{"compound": "osmium ditelluride (OsTe2)", "space_group": "Pnnm, No. 58", "system": "Os monovacancy", "method": "r²SCAN with HSE06 band edges", "remark": "further charges may be stable", "zero-phonon energy for electron capture at a centre of charge 0 [eV]": 0.63, "Franck-Condon shift dFC for capture of an electron by a center of charge 0 [eV]": 0.07, "vertical emission energy for radiative electron capture by the 0 state [eV]": 0.57, "free-to-bound emission linewidth at room temperature (electron capture in charge state 0) [eV]": 0.14}
{"compound": "Cd4Bi2O", "space_group": "I4/mmm", "method": "hybrid DFT (HSE06)", "ΔEf [eV atom⁻¹]": -0.15}
{"compound": "Nd5Ni2Sb", "space_group": "I4/mcm, No. 140", "system": "(001) surface, spin-restricted", "method": "DFT (r2SCAN)", "work function Φ [eV]": 3.60}
{"compound": "K3PuO4(OH)2·2H2O", "space_group": "P21/c, No. 14", "method": "DFT (r2SCAN)", "vibrational contribution to the free energy at 50 K [meV atom⁻¹]": 140, "vibrational contribution to the free energy at 100 K [meV atom⁻¹]": 138, "vibrational contribution to the free energy at 200 K [meV atom⁻¹]": 127, "vibrational contribution to the free energy at 298 K [meV atom⁻¹]": 111, "vibrational contribution to the free energy at 600 K [meV atom⁻¹]": 29, "vibrational contribution to the free energy at 1000 K [meV atom⁻¹]": -126}